crystal; space group; functional; result
CoMnAsO₆; #15; r2SCAN+U; "S_vib(50 K) 3.6 J/(mol K); S_vib(100 K) 19.8 J/(mol K); S_vib(200 K) 72.9 J/(mol K); S_vib(298 K) 126.9 J/(mol K); S_vib(600 K) 254.7 J/(mol K); S_vib(1000 K) 362.7 J/(mol K)"
Ba2PdSn2; C2/m; r2SCAN; "distance to the convex hull 81 meV per atom; cohesive energy of the solid 3.70 eV per atom; total DOS at the Fermi energy 0.35 per eV per atom; bare electronic specific heat coefficient γ 4.15 mJ/(mol K²); density 6.22 g/cm3; formation enthalpy with spin-orbit coupling -0.756 eV per atom"